Computed values

Task: estimate the r2SCAN result for BaGa$_{4}$O$_{8}$Sr (space group F-43m).
Answer: volume of the conventional unit cell 727.3 Å³, number of formula units Z 4 and volume per atom 12.99 Å³

Q: What does r2SCAN give for O$_{8}$P$_{2}$ZnZr (space group I-4m2)?
A: The volume of the conventional unit cell (Z = 2) is 251.0 Å³.

Q: What does PBEsol+D3(BJ) give for GeMg$_{2}$PSb$_{3}$Si (space group P1)?
A: The volume of the conventional unit cell is 219.6 Å³ and the number of formula units Z is 1.

Task: estimate the Stillinger-Weber (force field) result for CdZnSe2 (space group P-4m2).
Answer: volume of the conventional unit cell 100.4 Å³, number of formula units Z 1 and volume per atom 25.11 Å³

Task: estimate the r2SCAN result for AsCu$_{2}$NaTe$_{4}$ (space group I-42m).
Answer: volume of the conventional unit cell 473.9 Å³ and number of formula units Z 2

Task: estimate the r2SCAN result for Co$_{2}$Hf$_{3}$Mg$_{2}$Ni$_{4}$Sb$_{6}$Ti (space group P3m1).
Answer: volume of the conventional unit cell 326.9 Å³ and number of formula units Z 1

Task: estimate the PET-OMat-S+D3(BJ) (machine-learned potential) result for S$_{2}$Sb$_{6}$Se$_{3}$Te$_{4}$ (space group Cm).
Answer: volume of the conventional unit cell (30 atoms) 845.7 Å³

Task: estimate the WC result for tetragonal hafnium oxide.
Answer: volume of the conventional unit cell (Z = 2) 65.29 Å³

Task: estimate the r2SCAN result for Co$_{9}$Ga$_{4}$Nd (space group I4/mcm).
Answer: volume of the conventional unit cell (Z = 4) 748.2 Å³

Q: What does r2SCAN give for potassium hexafluorotantalate (KTaF$_{6}$) (space group R-3m)?
A: The volume of the conventional unit cell (hexagonal axes) is 398.4 Å³ and the number of atoms in the cell is 24.

Q: What does r²SCAN+rVV10 give for calcium thiocyanate (Ca(SCN)$_{2}$) (space group P4$_{2}$/nmc)?
A: The volume of the conventional unit cell is 253.1 Å³ and the number of formula units Z is 2.

Q: What does r2SCAN give for Cr$_{2}$MnSe$_{4}$ (space group Fd-3m)?
A: The volume of the conventional unit cell (56 atoms) is 1211 Å³ and the volume per atom is 21.63 Å³.

Task: estimate the PBEsol result for sodium yttrium sulfide (NaYS$_{2}$) (space group R-3m).
Answer: volume of the conventional unit cell (hexagonal axes, Z = 3) 264.7 Å³ and volume per atom 22.06 Å³

Q: What does PBEsol give for Au$_{3}$LiY$_{4}$ (space group P4/mmm)?
A: The volume of the conventional unit cell is 183.5 Å³, the number of formula units Z is 1 and the volume per atom is 22.94 Å³.

Q: What does CHGNet 0.3.0 (machine-learned potential) give for ordered In$_{0.5}$Al$_{0.5}$P$_{0.5}$As$_{0.5}$ (space group Pmm2)?
A: The volume of the conventional unit cell (12 atoms) is 296.7 Å³ and the volume per atom is 24.72 Å³.

Task: estimate the r2SCAN result for Ba$_{5}$BiNi$_{2}$ (space group I4/mcm).
Answer: volume of the conventional unit cell 1205 Å³ and number of formula units Z 4

Task: estimate the N12 result for W4Nb3Mo (space group Cm).
Answer: volume of the conventional unit cell (Z = 2) 260.9 Å³

Q: What does PET-OMat-S (machine-learned potential) give for CN$_{2}$NbTa$_{2}$ (space group Imm2)?
A: The volume of the conventional unit cell (24 atoms) is 284.0 Å³ and the volume per atom is 11.83 Å³.

Q: What does r2SCAN give for MoV$_{5}$ (space group P4/mmm)?
A: The volume of the conventional unit cell is 81.67 Å³, the number of formula units Z is 1 and the volume per atom is 13.61 Å³.

Task: estimate the optB86b-vdW result for BaSnTeIF (space group P4/nmm).
Answer: volume of the conventional unit cell 315.5 Å³ and number of atoms in the cell 10

Task: estimate the r2SCAN result for F$_{6}$KMnMo (space group F-43m).
Answer: volume of the conventional unit cell 568.1 Å³ and number of atoms in the cell 36

Task: estimate the AM05 result for Hg4Se3S (space group Amm2).
Answer: volume of the conventional unit cell 463.3 Å³, number of atoms in the cell 16 and volume per atom 28.96 Å³

Q: What does PBE give for La2Sb (space group I4/mmm)?
A: The volume of the conventional unit cell is 395.3 Å³, the number of atoms in the cell is 12 and the volume per atom is 32.94 Å³.

Task: estimate the r2SCAN result for In4P3Sb (space group I-42m).
Answer: volume of the conventional unit cell (16 atoms) 445.8 Å³